First-principles data

When orthorhombic tantalum(V) oxide in Pmmn (at 600 K) is calculated with DFT-r2SCAN, the median speed of the phonons responsible for heat conduction along the easiest heat-flow direction is 4.7 km s⁻¹ and the median lifetime of heat-carrying phonons along the direction of highest thermal conductivity is 0.89 ps.
When CaRh3B2 in P6/mmm (at 600 K) is calculated with DFT-r2SCAN, the median group speed of heat-carrying modes in the direction of poorest heat conduction is 2.0 km s⁻¹ and the median relaxation time of heat-carrying phonons along the lowest-κ direction is 4.4 ps.
We ran DFT-r2SCAN on trigonal BaSbAsO6 in P312 (at 300 K) and found that its median speed of the phonons responsible for heat conduction along the easiest heat-flow direction is 2.3 km s⁻¹ and its median lifetime of heat-carrying phonons along the direction of highest thermal conductivity is 11 ps.
When KSbO3 in R-3 (at 300 K) is calculated with DFT-r2SCAN, the median speed of the phonons responsible for heat conduction along the easiest heat-flow direction is 2.6 km s⁻¹ and the median lifetime of heat-carrying phonons along the direction of highest thermal conductivity is 11 ps.